According to GFN1-xTB (tight binding), Ti₂Se₃ in #167 has a volume of the conventional unit cell (hexagonal axes, Z = 6) of 604.1 Å³.
At the r2SCAN level, Ti5Re2Zn in P4/mmm shows a volume of the conventional unit cell (Z = 1) of 126.1 Å³.
At the PET-OMat-S (machine-learned potential) level, SrAgSi in #194 shows a volume of the conventional unit cell (6 atoms) of 153.3 Å³ and a volume per atom of 25.55 Å³.
At the r2SCAN level, SrFeGe₂ in #11 shows a volume of the conventional unit cell (Z = 2) of 168.0 Å³ and a volume per atom of 21.00 Å³.
At the SevenNet-l3i5 (machine-learned potential) level, InSeO3F in P21/m shows a volume of the conventional unit cell of 189.3 Å³ and a number of atoms in the cell of 12.
At the r2SCAN level, EuMg₂F₆ in #123 shows a volume of the conventional unit cell (Z = 1) of 122.2 Å³ and a volume per atom of 13.58 Å³.
At the r2SCAN+rVV10 level, K5GdO4 in Pmmn shows a volume of the conventional unit cell (20 atoms) of 438.8 Å³ and a volume per atom of 21.94 Å³.
At the PBE level, ScHfAl in #194 shows a volume of the conventional unit cell (6 atoms) of 122.8 Å³.
According to MACE-MPA-0 (machine-learned potential), wurtzite CdTe has a volume of the conventional unit cell (4 atoms) of 147.4 Å³ and a volume per atom of 36.86 Å³.
At the r2SCAN level, B₂S₃ in #44 shows a volume of the conventional unit cell of 142.6 Å³ and a number of formula units Z of 2.
According to MACE-MPA-0 (machine-learned potential), CaRuNiO₆ in #149 has a volume of the conventional unit cell of 112.2 Å³ and a number of formula units Z of 1.
At the r2SCAN+D3(BJ) level, Ta2TiPt2Se10 in Cm shows a volume of the conventional unit cell (Z = 2) of 659.9 Å³ and a volume per atom of 22.00 Å³.
At the WC level, MgCd₃Te₄ in #25 shows a volume of the conventional unit cell of 276.2 Å³ and a number of formula units Z of 1.
According to PBE, Ti₃SiO₈ in #148 has a volume of the conventional unit cell (hexagonal axes, 36 atoms) of 332.3 Å³.
At the MACE-MPA-0 (machine-learned potential) level, Nb₇W in #229 shows a volume of the conventional unit cell of 286.5 Å³, a number of atoms in the cell of 16 and a volume per atom of 17.91 Å³.
At the r2SCAN level, Tl₂Te₃ in #71 shows a volume of the conventional unit cell of 352.9 Å³, a number of atoms in the cell of 10 and a volume per atom of 35.29 Å³.